Task: estimate the DFT-r2SCAN result for zirconium aluminum germanide (Zr2AlGe3) (space group Amm2, No. 38) (remark: metallic, and in good metals electrons carry most of the heat).
Answer: B/G 1.41, longitudinal elastic wave velocity (v_l) 5.90 km/s, sound velocity v_T (shear mode) 3.56 km/s, average sound speed v_avg 3.94 km/s, T_D 446 K and theoretical minimum κ_L 1.0 W/(m K)

Task: estimate the DFT-r2SCAN result for intermetallic Nb2Fe3Co (space group P6_3/mmc, No. 194) (remark: metallic, and in good metals electrons carry most of the heat).
Answer: B/G 1.99, longitudinal elastic wave velocity (v_l) 5.63 km/s, sound velocity v_T (shear mode) 3.09 km/s, average sound speed v_avg 3.45 km/s, T_D 430 K and theoretical minimum κ_L 1.2 W/(m K)

Task: estimate the DFT-r2SCAN result for CuAu-ordered CuAlS2.
Answer: B/G 2.38, longitudinal elastic wave velocity (v_l) 6.32 km/s, sound velocity v_T (shear mode) 3.28 km/s, average sound speed v_avg 3.67 km/s, T_D 414 K and theoretical minimum κ_L 1.0 W/(m K)

Task: estimate the DFT-r2SCAN result for Na3In(PO4)2 (space group C2/m, No. 12).
Answer: B/G 1.82, longitudinal elastic wave velocity (v_l) 6.13 km/s, sound velocity v_T (shear mode) 3.46 km/s, average sound speed v_avg 3.84 km/s, T_D 502 K and theoretical minimum κ_L 1.4 W/(m K)

Task: estimate the DFT-r2SCAN result for intermetallic Sc4PdCu2Zn (space group R-3m, No. 166) (remark: metallic, and in good metals electrons carry most of the heat).
Answer: B/G 2.17, longitudinal elastic wave velocity (v_l) 5.27 km/s, sound velocity v_T (shear mode) 2.82 km/s, average sound speed v_avg 3.15 km/s, T_D 360 K and theoretical minimum κ_L 0.90 W/(m K)

Q: What does DFT-r2SCAN give for rubidium iron sulfide (RbFe2S3) (space group Cmcm, No. 63)?
A: The B/G is 1.63, the longitudinal elastic wave velocity (v_l) is 3.21 km/s, the sound velocity v_T (shear mode) is 1.87 km/s, the average sound speed v_avg is 2.07 km/s, the T_D is 213 K and the theoretical minimum κ_L is 0.46 W/(m K).

Q: What does DFT-r2SCAN give for intermetallic BaRhZn2Ga (space group P4/mmm, No. 123) (remark: metallic, and in good metals electrons carry most of the heat)?
A: The B/G is 2.10, the longitudinal elastic wave velocity (v_l) is 4.27 km/s, the sound velocity v_T (shear mode) is 2.30 km/s, the average sound speed v_avg is 2.57 km/s, the T_D is 270 K and the theoretical minimum κ_L is 0.61 W/(m K).

Q: What does DFT-r2SCAN give for intermetallic Sr3Au4In4 (space group Immm, No. 71) (remark: metallic, and in good metals electrons carry most of the heat)?
A: The B/G is 2.63, the longitudinal elastic wave velocity (v_l) is 3.19 km/s, the sound velocity v_T (shear mode) is 1.60 km/s, the average sound speed v_avg is 1.80 km/s, the T_D is 182 K and the theoretical minimum κ_L is 0.41 W/(m K).